## C paired with Si in Al₂₄Ga₁₂N₃₆
HSE06 with charge correction, and PBE+U band edges corrected to HSE06 results
level above the valence edge: 0.7572 eV

## Sr–S in 4 nm of Ga18In18N36
VASP (PBE+U) results
level above the valence edge: 0.6791 eV
internal quantum efficiency at 1000 A/cm²: 16.4 %

## Ga₁₉In₁₇N₃₆ (8 nm thick) with Ca-P defects
HSE06 with charge correction, with the valence edge from PBE+U shifted to HSE06 results
level above the valence edge: 0.8054 eV

## Ga₁₇In₁₉N₃₆:Sr (10 nm thick)
HSE06 with charge correction, with the valence edge from PBE+U shifted to HSE06 results
level above the valence edge: 0.8052 eV